Computed values

wurtzite InP, mobile holes (h⁺) by PBEsol on HSE06 bands with spin–orbit coupling => drift mobility at 300 K (a) 190 cm²/(V s), drift mobility at 300 K (c) 120 cm²/(V s)
Br2 Ni5 O12 Te4 (C2/c) by r2SCAN+U+rVV10 shifted to the HSE06 gap => refractive index at 589 nm (at 61° from a) 2.07, refractive index at 589 nm (along b) 2.17, refractive index at 589 nm (at 26° from c) 2.18
Ca5 Cu2 Ga1 (I4/mcm) by r2SCAN => highest phonon energy 25 meV
Ca1 Cs1 I6 U1 (P-31c) by r2SCAN+U => energy of formation -1.6 eV/atom
Cu1 Hf1 La1 (P4/nmm) by r2SCAN => bulk modulus 63 GPa
Cd1 K1 Na1 O2 (C2/c) by r2SCAN => rms displacement at 298 K (Cd, a) 0.111 Å, rms displacement at 298 K (Cd, b) 0.130 Å, rms displacement at 298 K (Cd, c) 0.134 Å, rms displacement at 298 K (O, a) 0.126 Å, rms displacement at 298 K (O, b) 0.150 Å, rms displacement at 298 K (O, c) 0.128 Å
As3 Ge2 P1 Zn2 (C2) by r2SCAN => calculated least direct gap 0.91 eV
NbTe4 (P4/mcc), (100) surface, slab: large by r2SCAN => adsorption energy of H by r2SCAN 0.29 eV, adsorption energy of N by r2SCAN 2.18 eV, adsorption energy of H less that of N by r2SCAN -1.89 eV
VH (Cccm) by HSE06 (remark: doubtful: it includes the strain energy of another functional's geometry) => energy of formation -0.3 eV/atom
Ga1 Mn3 Nb2 (C2) by r2SCAN => largest spin moment within a sphere 3.11 μB
NiAs-type VTe (P63/mmc) by r2SCAN+rVV10 => lead of parallel spins with both orders on one structure -218.3 meV per magnetic atom, change of the lead of parallel spins for each 1% more volume 8.22 meV per magnetic atom, size of the moments with parallel spins over that in the opposed order 1.02
CuIr2O6 (P321), (21-31) surface by r2SCAN => surface energy 1.6 J/m2
Ag1 Br6 Cd1 Sc1 (P-31c) by r2SCAN+rVV10 => volume 28 Å³/atom
Al2 Ge2 O7 (C2/c) by Boltzmann equation in r2SCAN => share of the lattice thermal conductivity that is tunnelling between modes at 300 K by the Boltzmann equation in r2SCAN 4.60 %, ratio of the best direction's lattice thermal conductivity to the worst's at 300 K by the Boltzmann equation in r2SCAN 1.07, lattice thermal conductivity in its worst direction at 300 K by the Boltzmann equation in r2SCAN 11.63 W/(m K), mean width of the phonons, as a share of their frequency, in r2SCAN at 300 K 1.3 %, mean lattice thermal conductivity in r2SCAN at 300 K 12.09 W/(m K)
Ag1 In2 Sb1 Te2 (Cmc2₁), at 300 kelvin by r2SCAN+rVV10 => lattice thermal conductivity 1.5 W/(m K), isotopically pure lattice thermal conductivity 1.5 W/(m K), lattice thermal conductivity in 100 nm grains 0.95 W/(m K), lattice thermal diffusivity 1.3 mm²/s, isochoric heat capacity 1.18 MJ/(m³ K), heat capacity weighted anharmonic linewidth percent of frequency 3.7
Ca1 F6 Sn2 (P-1), Ho-for-Ca substitution (Ho(Ca)), at the allowed chemical potentials that minimize its formation energy by r2SCAN+rVV10 with HSE06 band edges => formation energy with Fermi level at valence band top (charge +1) -1.70 eV, formation energy with Fermi level at valence band top (charge 0) 1.48 eV, formation energy with Fermi level at valence band top (charge -1) 5.41 eV
Au1 Ir1 Sc2 (P4/mmm) by r2SCAN => unscreened plasma energy of free electrons 5.50 eV, least unscreened plasma energy over polarisations 4.83 eV, lowest plasmon 12.41 eV, plasmonic quality −ε1/ε2 at 633 nm 0.39, sunlight absorbed by an opaque piece 41 %, daylight through a 10 nm film 47 %
Pnnm NiSb2(010) on P-3m1 Mg3Nb6O11(11-20) by r2SCAN+rVV10 (remark: this method failed a lab check: work of separation) => work of separation 1.10 J/m²
As3 La1 Mg2 Zn1 (P6₃/mmc) by PET-OMAD-S+D3(BJ) (machine-learned potential) => volume 23 Å³/atom
paracostibite (CoSbS) by r2SCAN => mean longitudinal polar phonon 31 meV
TbSF (P4/nmm), holes by HSE06 => Seebeck coefficient at 600 K (doping 1e+18 per cm³) 649 μV/K, Seebeck coefficient at 600 K (doping 1e+19 per cm³) 451 μV/K, Seebeck coefficient at 600 K (doping 1e+20 per cm³) 255 μV/K, Seebeck coefficient at 600 K (doping 1e+21 per cm³) 86 μV/K
AgCuAl2O4 (P-6m2), (10-10) surface, ending in AgO2 over 2 Al, from the bulk band edges by HSE06 => surface ionization energy 5.5 eV
Ca5 N6 Si2 (C2/m), Fe-for-Ca substitution (Fe(Ca)), Wyckoff 4i, at 0.09 0 0.71 in direct coordinates by r2SCAN with HSE06 band edges => transition level above valence band (+2/+1) 0.46 eV, transition level below conduction band (+2/+1) 3.26 eV, transition level above valence band (+1/0) 1.78 eV, transition level below conduction band (+1/0) 1.94 eV, transition level above valence band (0/-1) 2.92 eV, transition level below conduction band (0/-1) 0.80 eV
Ru1 Sc1 Zn1 Zr1 (P4mm) by r2SCAN => electrons per atom (filled shells, Sc 3d) 1.9, band centre from the Fermi level (filled shells, Sc 3d) -1.87 eV, electrons per atom (filled shells, Zr 4d) 3.2, band centre from the Fermi level (filled shells, Zr 4d) -2.26 eV, electrons per atom (filled shells, Ru 4d) 7.4, band centre from the Fermi level (filled shells, Ru 4d) -2.44 eV
rock-salt MgTe, biaxially strained by +1.5% in the (001) plane by r2SCANh => calculated band gap 1.3 eV; vs observed: unstrained MgTe (phase not stated): band gap = 3.6 eV
Na2Cu3Ge4O12 (P-1), at 300 K by r2SCAN => frequency below which heat is carried (50%) 50 cm-1, frequency below which heat is carried (90%) 201 cm-1
C₉H₁₀EuNO₁₂ (P-1) by r2SCAN+rVV10 => elastic constant (C24) 5.2 GPa, elastic constant (C25) -2.9 GPa, elastic constant (C26) 0.0 GPa, elastic constant (C34) 2.8 GPa, elastic constant (C35) 1.6 GPa, elastic constant (C36) 5.6 GPa
Ir1 La1 Se2 Y5 (Amm2) by HSE06 => calculated band gap 0.0 eV
Nb1 Pt2 S1 Se5 (P3m1), 1 GPa by LDA => density of states within about 0.2 eV of the Fermi level 0.328 states/eV per atom
Cu1 Rh2 Sc4 Zn1 (R-3m) by r2SCAN (remark: metallic, and in good metals electrons carry most of the heat) => bulk over shear modulus 2.83, longitudinal sound speed 5.23 km/s, transverse sound speed 2.56 km/s, mean sound speed 2.88 km/s, Debye temperature 333 K, minimum lattice thermal conductivity 0.87 W/(m K)
CdZn4S5 (R3m), +3.6% shear strain between [0001] and [11-20] by PET-OMat-S (machine-learned potential) => energy relative to the unstrained cell 2.168 meV/atom, shear stress 0.885 GPa
A-type La₂O₃, vacancy-N pair (V(La)–N(O)) by HSE06 (remark: N_O–v_La(+4) may not be converged) => metastable transition level above valence band (+4/+3) 1.84 eV, metastable transition level below conduction band (+4/+3) 3.47 eV